{"compound": "Sr3Au2Ge4", "space_group": "C2/m", "method": "r2SCAN", "elastic modulus c44 [GPa]": 35.7, "elastic modulus c55 [GPa]": 42.2, "elastic modulus c66 [GPa]": 33.5, "elastic modulus c15 [GPa]": -11.2, "elastic modulus c25 [GPa]": -16.1, "elastic modulus c35 [GPa]": -16.9}
{"compound": "scandium nitride (Sc₄N₃)", "space_group": "R3̄m, rhombohedral", "method": "r2SCAN", "elastic modulus c11 [GPa]": 335, "elastic modulus c12 [GPa]": 80.0, "elastic modulus c13 [GPa]": 51.4, "elastic modulus c33 [GPa]": 268, "elastic modulus c44 [GPa]": 52.8, "elastic modulus c14 [GPa]": 12.0}
{"compound": "BaGeO₃", "space_group": "P1̄, triclinic", "method": "r2SCAN", "elastic modulus c11 [GPa]": 104, "elastic modulus c12 [GPa]": 29.8, "elastic modulus c13 [GPa]": 38.4, "elastic modulus c22 [GPa]": 85.6, "elastic modulus c23 [GPa]": 37.4, "elastic modulus c33 [GPa]": 79.8}
{"compound": "NaTmSe₂O₈", "space_group": "P1̄, triclinic", "method": "r2SCAN", "elastic modulus c44 [GPa]": 26.6, "elastic modulus c55 [GPa]": 27.1, "elastic modulus c66 [GPa]": 37.6, "elastic modulus c14 [GPa]": -4.0, "elastic modulus c15 [GPa]": -5.8, "elastic modulus c16 [GPa]": 11.5}
{"compound": "In3Se4", "space_group": "C2/m", "method": "r²SCAN+rVV10", "elastic modulus c11 [GPa]": 75.2, "elastic modulus c12 [GPa]": 31.2, "elastic modulus c13 [GPa]": 34.0, "elastic modulus c22 [GPa]": 91.7, "elastic modulus c23 [GPa]": 29.3, "elastic modulus c33 [GPa]": 83.2}
{"compound": "β′-As2Te3", "space_group": "P21/m", "method": "r²SCAN+rVV10", "elastic modulus c46 [GPa]": -8.4}
{"compound": "FeTeSe", "space_group": "P2/m, monoclinic", "method": "r2SCAN", "elastic modulus c46 [GPa]": 8.2}
{"compound": "gadolinium palladium germanide (GdPd₂Ge)", "space_group": "Pnma, orthorhombic", "method": "r2SCAN", "elastic modulus c11 [GPa]": 163, "elastic modulus c12 [GPa]": 104, "elastic modulus c13 [GPa]": 99.2, "elastic modulus c22 [GPa]": 205, "elastic modulus c23 [GPa]": 90.7, "elastic modulus c33 [GPa]": 163}
{"compound": "Y2PtSn2", "space_group": "C2/m", "method": "r2SCAN", "elastic modulus c44 [GPa]": 52.9, "elastic modulus c55 [GPa]": 37.7, "elastic modulus c66 [GPa]": 41.5, "elastic modulus c15 [GPa]": -0.6, "elastic modulus c25 [GPa]": 12.4, "elastic modulus c35 [GPa]": 6.5}
{"compound": "NbTeBr₃", "space_group": "P2/c, monoclinic", "method": "r²SCAN+rVV10", "elastic modulus c11 [GPa]": 31.0, "elastic modulus c12 [GPa]": 4.7, "elastic modulus c13 [GPa]": 8.9, "elastic modulus c22 [GPa]": 32.1, "elastic modulus c23 [GPa]": 8.9, "elastic modulus c33 [GPa]": 67.4}
{"compound": "Sc2HfRh3", "space_group": "Cmmm", "method": "r2SCAN", "elastic modulus c11 [GPa]": 215, "elastic modulus c12 [GPa]": 93.2, "elastic modulus c13 [GPa]": 157, "elastic modulus c22 [GPa]": 210, "elastic modulus c23 [GPa]": 159, "elastic modulus c33 [GPa]": 179}
{"compound": "Sc3IrAg2", "space_group": "Cmmm", "method": "r2SCAN", "elastic modulus c44 [GPa]": 50.2, "elastic modulus c55 [GPa]": 49.1, "elastic modulus c66 [GPa]": 25.5}
{"compound": "palladium phosphide (Pd₁₅P₂)", "space_group": "R3̄, rhombohedral", "method": "r2SCAN", "elastic modulus c15 [GPa]": -12.8}
{"compound": "Y4Si7", "space_group": "C2/m", "method": "r2SCAN", "elastic modulus c44 [GPa]": 45.9, "elastic modulus c55 [GPa]": 42.9, "elastic modulus c66 [GPa]": 55.8, "elastic modulus c15 [GPa]": 8.4, "elastic modulus c25 [GPa]": 6.2, "elastic modulus c35 [GPa]": 8.7}
{"compound": "copper silicide (Cu₃Si₂)", "space_group": "R3̄m, rhombohedral", "method": "r2SCAN", "elastic modulus c11 [GPa]": 183, "elastic modulus c12 [GPa]": 117, "elastic modulus c13 [GPa]": 95.0, "elastic modulus c33 [GPa]": 313, "elastic modulus c44 [GPa]": 66.0, "elastic modulus c14 [GPa]": 1.6}
{"compound": "GaPO₂S₂", "space_group": "C2, monoclinic", "method": "r2SCAN", "elastic modulus c46 [GPa]": -0.6}
{"compound": "RbNa2BO3", "space_group": "Pmmn", "method": "r2SCAN", "elastic modulus c44 [GPa]": 18.0, "elastic modulus c55 [GPa]": 14.2, "elastic modulus c66 [GPa]": 10.0}
{"compound": "La3Y2Se6", "space_group": "R-3m", "method": "r²SCAN+rVV10", "elastic modulus c11 [GPa]": 87.6, "elastic modulus c12 [GPa]": 26.4, "elastic modulus c13 [GPa]": 28.4, "elastic modulus c33 [GPa]": 53.6}
{"compound": "Zn₂Ti₆CN", "space_group": "Fm3̄m, cubic", "method": "r2SCAN", "elastic modulus c11 [GPa]": 352, "elastic modulus c12 [GPa]": 74.5, "elastic modulus c44 [GPa]": 95.5}
{"compound": "intermetallic Y₂RhPtGa₄", "space_group": "Amm2, orthorhombic", "method": "r2SCAN", "elastic modulus c11 [GPa]": 142, "elastic modulus c12 [GPa]": 112, "elastic modulus c13 [GPa]": 61.5, "elastic modulus c22 [GPa]": 200, "elastic modulus c23 [GPa]": 88.6, "elastic modulus c33 [GPa]": 165}
{"compound": "intermetallic Y₂Pd₂Ga₃", "space_group": "C2/m, monoclinic", "method": "r2SCAN", "elastic modulus c46 [GPa]": -4.7}
{"compound": "Sc5Mg4Ag", "space_group": "P4/mmm", "method": "r2SCAN", "elastic modulus c11 [GPa]": 81.7, "elastic modulus c12 [GPa]": 44.7, "elastic modulus c13 [GPa]": 48.2, "elastic modulus c33 [GPa]": 65.6, "elastic modulus c44 [GPa]": 54.6, "elastic modulus c66 [GPa]": 55.0}
{"compound": "intermetallic Mg₁₄HfSn", "space_group": "Amm2, orthorhombic", "method": "r2SCAN", "elastic modulus c11 [GPa]": 85.5, "elastic modulus c12 [GPa]": 23.2, "elastic modulus c13 [GPa]": 24.0, "elastic modulus c22 [GPa]": 92.8, "elastic modulus c23 [GPa]": 29.6, "elastic modulus c33 [GPa]": 84.1}
{"compound": "Co₂Sr₂Ge₂N", "space_group": "C2/m, monoclinic", "method": "r2SCAN", "elastic modulus c44 [GPa]": 38.9, "elastic modulus c55 [GPa]": 42.8, "elastic modulus c66 [GPa]": 55.9, "elastic modulus c15 [GPa]": -16.6, "elastic modulus c25 [GPa]": 2.9, "elastic modulus c35 [GPa]": 4.2}
{"compound": "scandium germanide (ScGe)", "space_group": "Cmcm, orthorhombic", "method": "r2SCAN", "elastic modulus c44 [GPa]": 36.7, "elastic modulus c55 [GPa]": 105, "elastic modulus c66 [GPa]": 58.3}
{"compound": "intermetallic ZrRu₅Al₄", "space_group": "P4/mmm, tetragonal", "method": "r2SCAN", "elastic modulus c11 [GPa]": 338, "elastic modulus c12 [GPa]": 145, "elastic modulus c13 [GPa]": 142, "elastic modulus c33 [GPa]": 361, "elastic modulus c44 [GPa]": 90.1, "elastic modulus c66 [GPa]": 108}
{"compound": "Be₂RbP₃O₁₀", "space_group": "C2/c, monoclinic", "method": "r2SCAN", "elastic modulus c46 [GPa]": -3.2}
{"compound": "intermetallic Fe₄Rh₂Ir₃", "space_group": "C2/m, monoclinic", "method": "r2SCAN", "elastic modulus c11 [GPa]": 399, "elastic modulus c12 [GPa]": 206, "elastic modulus c13 [GPa]": 128, "elastic modulus c22 [GPa]": 349, "elastic modulus c23 [GPa]": 172, "elastic modulus c33 [GPa]": 408}
{"compound": "intermetallic IrZn", "space_group": "C2/m, monoclinic", "method": "r2SCAN", "elastic modulus c46 [GPa]": 13.9}
{"compound": "LaY2Mg3Ir2Pt", "space_group": "Amm2", "method": "r2SCAN", "elastic modulus c44 [GPa]": 33.5, "elastic modulus c55 [GPa]": 47.3, "elastic modulus c66 [GPa]": 43.7}
{"compound": "calcium palladium vanadium oxide (CaPd₃V₄O₁₂)", "space_group": "R3̄, rhombohedral", "method": "r²SCAN+U", "elastic modulus c15 [GPa]": -3.0}
{"compound": "potassium tin oxide (K₄SnO₄)", "space_group": "P1̄, triclinic", "method": "r2SCAN", "elastic modulus c44 [GPa]": 15.3, "elastic modulus c55 [GPa]": 16.7, "elastic modulus c66 [GPa]": 17.3, "elastic modulus c14 [GPa]": -3.2, "elastic modulus c15 [GPa]": 5.3, "elastic modulus c16 [GPa]": -0.3}